{"compound": "PdCuZn2", "space_group": "P4/mmm", "method": "AM05", "cell volume V [Å³]": 52.46, "number of atoms in the cell": 4}
{"compound": "ordered NaTa0.5Nb0.5O3", "space_group": "P4/mmm, tetragonal", "method": "r²SCAN", "cell volume V [Å³]": 124.7, "number of atoms in the cell": 10}
{"compound": "F6HN", "space_group": "I-4m2, tetragonal", "method": "rev-vdW-DF2", "cell volume V [Å³]": 211.5, "number of formula units Z": 2, "volume per atom [Å³]": 13.22}
{"compound": "Ag2In2SbSn", "space_group": "P4mm, tetragonal", "method": "GGA-PBEsol", "cell volume V (Z = 1) [Å³]": 140.6}
{"compound": "ordered Mg0.75Zn0.25Se", "space_group": "P-43m, cubic", "method": "r²SCAN+rVV10", "cell volume V [Å³]": 201.0, "number of atoms in the cell": 8}
{"compound": "Ti3VW2", "space_group": "P4/mmm, tetragonal", "method": "SevenNet-0 (machine-learned potential)", "remark": "not the ground state", "cell volume V [Å³]": 93.93, "number of formula units Z": 1}
{"compound": "BrN3O3Ru", "space_group": "P6_3mc, hexagonal", "method": "r²SCAN+D3(BJ)", "cell volume V [Å³]": 294.2, "number of formula units Z": 2}
{"compound": "InGa2P3", "space_group": "I-4m2", "method": "GFN1-xTB (tight binding)", "cell volume V [Å³]": 281.2, "number of atoms in the cell": 12}
{"compound": "magnesium polonide", "space_group": "F-43m, cubic", "method": "r²SCAN+rVV10", "cell volume V [Å³]": 290.9, "number of atoms in the cell": 8}
{"compound": "LaY5C3Se3", "space_group": "Cm", "method": "vdW-DF3-opt1", "cell volume V (24 atoms) [Å³]": 489.6, "volume per atom [Å³]": 20.40}
{"compound": "Ag2LaSi2", "space_group": "I4/mmm, tetragonal", "method": "GGA-PBE", "cell volume V [Å³]": 199.4, "number of atoms in the cell": 10}
{"compound": "MgMn3Te4", "space_group": "P4/nmm, tetragonal", "method": "r²SCAN+rVV10", "cell volume V [Å³]": 1345, "number of formula units Z": 6}
{"compound": "AlBN2", "space_group": "P3m1, trigonal", "method": "GGA-PBE", "cell volume V [Å³]": 33.40, "number of atoms in the cell": 4}
{"compound": "BaPaO3", "space_group": "Pm-3m", "method": "r²SCAN", "cell volume V [Å³]": 90.52, "number of atoms in the cell": 5}
{"compound": "Pt8Si8Ti7Zn", "space_group": "F-43m, cubic", "method": "r²SCAN", "cell volume V (96 atoms) [Å³]": 1618, "volume per atom [Å³]": 16.85}
{"compound": "AlTa4W5", "space_group": "P4/mmm, tetragonal", "method": "GGA-PBEsol", "cell volume V [Å³]": 162.7, "number of formula units Z": 1}